First-principles data

Task: estimate the DFT-r2SCAN result for Sc2ZrCo (space group P4/mmm).
Answer: electric field gradient (EFG) Vzz at scandium nuclei 0.60 ×10²¹ V/m², ηQ(Sc) 0.00, magnitude of CQ(Sc) 3.21 MHz, position of the highest-frequency peak in the scandium NQR spectrum 0.688 MHz, electric field gradient (EFG) Vzz at zirconium nuclei 0.12 ×10²¹ V/m² and ηQ(Zr) 0.00

Q: What does HSE06 on a learned potential's paths give for V_Zn migration in 6H-ZnS (ion charge: 2, path: the easiest)?
A: The barrier height for migration is 1.19 eV.

Task: estimate the DFT-HSE06 result for Al5PAs3Sb (space group C222, no. 21) (C2 order with 40% unlike pairs) (remark: doubtful: a label or description may not fit the structure that was computed).
Answer: energy per atom referenced to the Imm2-ordered phase with 20% unlike pairs 1.832 meV/atom

Task: estimate the HSE03 result for Rh2ZnAuBi8 (space group I4/mmm, no. 139).
Answer: atomic volume 26.5 Å³ per atom

Task: estimate the DFT-r2SCAN result for a (101)-oriented surface of FeIn2S4 (space group I-42m, no. 121) (14.8 Å film).
Answer: largest on-site spin moment 3.333 μB

Q: What does DD-RSH-CAM give for Gd2Si2O7 (space group C2/m) (+1.5% biaxial strain in the (100) plane, other dimensions held)?
A: The net magnetization is 1.27 μB per atom.

Task: estimate the DFT-r2SCAN result for Pd5Pt4Ga4 (space group I4/m, no. 87).
Answer: interband contribution to ε2 at 3 eV 11 and interband contribution to ε2 at 5 eV 6.5

Q: What does r2SCAN+rVV10 give for RbH2S3 (space group C2, no. 5)?
A: The D_calc is 2.15 g cm⁻³, the decomposition energy (negative if stable) is 86 meV/atom and the atomisation energy per atom is 2.89 eV/atom.

Task: estimate the DFT-r2SCAN result for C14 Laves phase Mg2Cu3Si.
Answer: B0 110 GPa

Q: What does r2SCAN+rVV10 give for Zn4MnTe4Se (space group I-4, no. 82) (at 300 K)?
A: The percentage ratio of third-order to harmonic forces under classical thermal sampling is 22, the % of heat-carrying phonon scattering from 4ph processes is 14 and the percentage of κ_lat carried by phonon coherences is 1.

Q: What does DFT-r2SCAN give for a (001)-oriented surface of B19 WIr (Ir termination above W)?
A: The surface formation energy is 2.69 J m-2.

Q: What does DFT-HSE06 give for SrPa2Se5 (space group I4/mcm, no. 140)?
A: The largest magnitude of the magnetisation integrated over one Pa-centred atomic sphere is 0.89 μB.